According to rSCAN, Au$_3$Zn intermetallic in P$\bar{6}$m2 has a ΔH$_f$ of -0.1 eV per atom.
According to r2SCAN+rVV10, Bi$_3$SbS$_6$ in P2$_1$/m has a ΔH$_f$ of -0.4 eV per atom.
At the r2SCAN+rVV10 level, MgZrOsSn intermetallic in F$\bar{4}$3m shows a ΔH$_f$ of -0.3 eV per atom.
At the r²SCAN level, HfZrO4 in I41/a shows a ΔH$_f$ of -3.8 eV per atom.
At the AM05 level, AgIn$_3$SbAsSe$_2$ in Pmm2 (3/3 superlattice) (remark: doubtful: it includes the strain energy of another functional's geometry) shows a ΔH$_f$ of -0.3 eV per atom.
According to r2SCAN+U, magnesium manganese titanium oxide (MgMnTi$_2$O$_6$) in R3 has a ΔH$_f$ of -3.0 eV per atom.
According to r²SCAN, cobalt nickel silicide (CoNi$_5$Si$_4$) in P2$_1$/m has a ΔH$_f$ of -0.4 eV per atom.
According to r²SCAN, Ba$_2$ZnSbO$_6$ in Fm$\bar{3}$m has a ΔH$_f$ of -2.2 eV per atom.
According to r²SCAN, Li2HoSbS4 in P2/m has a ΔH$_f$ of -1.4 eV per atom.
At the r²SCAN level, HfMnNi6 in P63/mmc shows a ΔH$_f$ of -0.3 eV per atom.
At the HSEsol level, silver orthovanadate in P2$_1$/c shows a ΔH$_f$ of -1.1 eV per atom.
According to MACE-MPA-0 (machine-learned potential), Ta2RhNi8 in C2/m has a ΔH$_f$ of -0.3 eV per atom.